Simulation summary

TaW14Mo (Cmmm) by r2SCAN meta-GGA => E above hull 4 meV atom⁻¹, E_coh 7.85 eV per atom, DOS at the Fermi level 0.35 per eV per atom, bare linear specific-heat coefficient γb 13.0 mJ/(mol K²), ρ 18.5 g cm⁻³, formation energy with SOC -0.030 eV per atom
CrTiC₂ (R3m) by PBEsol+DMFT => Sommerfeld coefficient γ 0.672 mJ/(mol K²)
Er₅Sb₃ (P6₃/mcm) by r2SCAN+rVV10 => E above hull 0.0 meV atom⁻¹, DOS at the Fermi level 0.67 per eV per atom, bare linear specific-heat coefficient γb 12.64 mJ/(mol K²), ρ 9.58 g cm⁻³, non-4f contribution to the total magnetic moment 0.76 μB per formula unit, formation energy with SOC -1.066 eV per atom
SnCo₄Hf (F4̄3m) by r2SCAN meta-GGA => E above hull 105 meV atom⁻¹, E_coh 4.91 eV per atom, DOS at the Fermi level 1.05 per eV per atom, bare linear specific-heat coefficient γb 14.82 mJ/(mol K²), ρ 10.73 g cm⁻³, formation energy with SOC -0.156 eV per atom
HgSrO₂ (R3̄m) by r2SCAN meta-GGA => constant-volume heat capacity at 50 K 29.6 J/(mol K), constant-volume heat capacity at 100 K 52.4 J/(mol K), constant-volume heat capacity at 200 K 75.2 J/(mol K), constant-volume heat capacity at 298 K 85.2 J/(mol K), constant-volume heat capacity at 600 K 95.2 J/(mol K), constant-volume heat capacity at 1000 K 98.0 J/(mol K)
Ir₆Ti₂B (P4/mmm) by r2SCAN meta-GGA => E above hull 103 meV atom⁻¹, E_coh 7.14 eV per atom, DOS at the Fermi level 0.33 per eV per atom, bare linear specific-heat coefficient γb 7.11 mJ/(mol K²), ρ 16.83 g cm⁻³, formation energy with SOC -0.641 eV per atom
VKS₃ (P2₁/m) by r2SCAN+rVV10 => E above hull 66 meV atom⁻¹, E_coh 4.12 eV per atom, DOS at the Fermi level 0.06 per eV per atom, bare linear specific-heat coefficient γb 0.70 mJ/(mol K²), ρ 2.58 g cm⁻³
Mo₃NbSe₇Te (P3m1), (0001) in-plane biaxial strain of +2% by PBEsol+DMFT => Sommerfeld coefficient γ 8.72 mJ/(mol K²)
SrAs (P-62m) by r2SCAN+rVV10 => constant-volume heat capacity at 50 K 20.2 J/(mol K), constant-volume heat capacity at 100 K 37.8 J/(mol K), constant-volume heat capacity at 200 K 46.2 J/(mol K), constant-volume heat capacity at 298 K 48.2 J/(mol K), constant-volume heat capacity at 600 K 49.4 J/(mol K), constant-volume heat capacity at 1000 K 49.8 J/(mol K)
Sc₆SbSe₂S₃ (C2/m) by r2SCAN meta-GGA => E above hull 62 meV atom⁻¹, E_coh 5.21 eV per atom, DOS at the Fermi level 0.44 per eV per atom, bare linear specific-heat coefficient γb 12.4 mJ/(mol K²), ρ 4.52 g cm⁻³, formation energy with SOC -1.826 eV per atom
Zn₆FeSc₂ (C2/m) by r2SCAN meta-GGA => E above hull 102 meV atom⁻¹, E_coh 2.61 eV per atom, DOS at the Fermi level 0.47 per eV per atom, bare linear specific-heat coefficient γb 9.90 mJ/(mol K²), ρ 6.26 g cm⁻³
Ti2Ni2In (P4/mbm) by r2SCAN meta-GGA => E above hull 0.0 meV atom⁻¹, E_coh 4.65 eV per atom, DOS at the Fermi level 0.53 per eV per atom, bare linear specific-heat coefficient γb 6.20 mJ/(mol K²), ρ 7.39 g cm⁻³
Zn₂RhSc₂La (I4mm) by PBEsol+DMFT => Sommerfeld coefficient γ 11.664 mJ/(mol K²)
a-W₀.₅Si₀.₂N₀.₃ by r2SCAN meta-GGA (remark: a learned potential made the glass) => vibrational entropy at 300 K 2.98 k_B per atom, zero-point vibrational energy 57.3 meV atom⁻¹
AlZnPtRu (F4̄3m) by PBEsol+DMFT => Sommerfeld coefficient γ 2.972 mJ/(mol K²)
CrSi (Pm3̄m) by PBEsol+DMFT => Sommerfeld coefficient γ 22.42 mJ/(mol K²)